DFT results

| crystal | symmetry | functional | result |
|---|---|---|---|
| NaTlAg2Cl6 | R3, no. 146 | r²SCAN+rVV10 | chlorine 3p band centre (filled states only, valence band top at zero) -2.77 eV |
| Bi2MnS4 | Fd-3m, no. 227 | r²SCAN+rVV10 | sulfur 3p band centre (filled states only, valence band top at zero) -2.36 eV |